r2SCAN+rVV10 predicts that UIn2SrCl8 [Pmmm] has an effective hole mass parallel to a of 0.97 m0, a hole effective mass along [001] of 1.5 m0 and an effective mass of holes in the b direction of 4.9 m0.
r2SCAN+rVV10 predicts that SnHg2Li5 [I4/mmm] has a calculated band gap Eg of 0.00 eV.
r2SCAN meta-GGA predicts that Y3Ru2Ga4 [C2/m] has an orbital-resolved DOS at EF for Y 4d (eV⁻¹ per Y atom) of 0.56, an orbital-resolved DOS at EF for Ru 4d (eV⁻¹ per Ru atom) of 0.59, an orbital-resolved DOS at EF for Ga 4s (eV⁻¹ per Ga atom) of 0.035 and an orbital-resolved DOS at EF for Ga 4p (eV⁻¹ per Ga atom) of 0.36.
r2SCAN+U shifted to the HSE06 gap gives NaLi2CoCO7P [P21] an E_onset (direct absorption, α = 1/μm) of 5.74 eV, a calculated energy difference ΔE (absorption onset minus band gap) of 0.88 eV, an E_onset (direct absorption, α = 10/μm) of 6.51 eV, a linear absorption coefficient (direct transitions, 589 nm) of 0.00 per μm and an ideal solar cell efficiency η (thickness L = 0.5 μm, direct absorption) of 0.0 %.